Computed values

Crystal & Space group & Theory & Remark & Total magnetic moment per formula unit [μB] \\
\hline
NbN2 & C2/m & r2SCAN & - & 0.00 \\
BiTh$_{3}$Se$_{4}$Br & Pm & HSEsol & - & 0.00 \\
MgZn$_{7}$Se$_{8}$ & F$\bar{4}$3m & HSE06 & - & 0.00 \\
Fe$_{2}$PtAu$_{3}$Ir$_{2}$ & Pmmm & PBEsol & another spin order may be lower & 8.37 \\
CaSb$_{2}$Se$_{2}$S$_{2}$ & R$\bar{3}$m & r2SCAN+rVV10 & - & 0.00 \\
CsZr$_{6}$Se$_{8}$ & Pmm2 & r2SCAN & - & 0.00 \\
HfVPtSe6 & P3m1 & PBE & another spin order may be lower & 1.22 \\
MgZn2Sb2 & P-3m1 & r2SCAN & - & 0.00 \\
InGe$_{2}$Te$_{4}$ & R$\bar{3}$m & rVV10 & - & 0.00 \\
β-ZnCl$_{2}$ & P2$_{1}$/c & r2SCAN+rVV10 & - & 0.00 \\
Y$_{3}$ZrN$_{4}$ & C2/m & r2SCAN & - & 0.00 \\
ZnFeGeO4 & P4122 & r2SCAN+U & - & 0.00 \\